Simulation summary

| formula | space group | case | functional | remark | result |
|---|---|---|---|---|---|
| CuRh(SO4)2 | C2/m, no. 12 | (11-1) surface | DFT (r2SCAN) | - | surface energy 0.41 J/m² |
| ZrGeO4(103) [I41/a] covered by YSi2(101) [I41/amd] | - | - | r2SCAN+rVV10 | this method failed a lab check: work of separation | work of separation 2.65 J/m² |
| Y4RuRh | C2/c, no. 15 | - | DFT (r2SCAN) | - | elastic constant (C44) 16.3 GPa; elastic constant (C55) 29.3 GPa; elastic constant (C66) 8.0 GPa; elastic constant (C15) 1.6 GPa; elastic constant (C25) 9.8 GPa; elastic constant (C35) -1.7 GPa |
| C10H10N6 | P-1, no. 2 | - | r2SCAN+rVV10 | - | elastic constant (C11) 24.9 GPa; elastic constant (C12) 9.7 GPa; elastic constant (C13) 5.7 GPa; elastic constant (C22) 13.7 GPa; elastic constant (C23) 11.1 GPa; elastic constant (C33) 21.2 GPa |
| LaYInGa | P4mm, no. 99 | (110) surface, slab thickness = 13.0 Å | DFT (r2SCAN) | - | surface energy 0.95 J/m² |
| Lu2Ru3Si5 | P4/mnc | - | DFT (r2SCAN) | - | formation energy -0.86 eV per atom |
| Ca8N4Se | F-43m, no. 216 | - | DFT (r2SCAN) | - | electron density of states mass 3.8 m_e; effective density of conduction states at 300 K 1.9e+20 per cm³; distance to the next conduction band 0.48 eV; hole mass 2.8 m_e; hole density of states mass 9.7 m_e; effective density of valence states at 300 K 7.5e+20 per cm³ |
| TiFe6Sn6 | P6/mmm, no. 191 | - | DFT (r2SCAN) | metallic, and in good metals electrons carry most of the heat | bulk over shear modulus 1.70; longitudinal sound speed 4.89 km/s; transverse sound speed 2.80 km/s; mean sound speed 3.12 km/s; Debye temperature 362 K; minimum lattice thermal conductivity 0.89 W/(m K) |
| Sr2AgCd | Amm2 | on the lattice of Sr2AgZn | hybrid DFT (HSE06) | - | lowest optical phonon at the zone centre (negative if imaginary) 69.57 cm⁻¹ |
| InGaS2Se | Cm | +1.5% biaxial strain in the (001) plane | DFT (r2SCAN) | without LO-TO splitting | highest zone-center phonon frequency 324 cm⁻¹ |
| YRuIrSi2 | I-4m2 | - | DFT (r2SCAN) | - | mean interband ε2 from 800 to 2500 nm 18 |
| HfAuZn2 | F-43m | - | DFT (PBEsol) | without LO-TO splitting | highest zone-center phonon frequency 164 cm⁻¹ |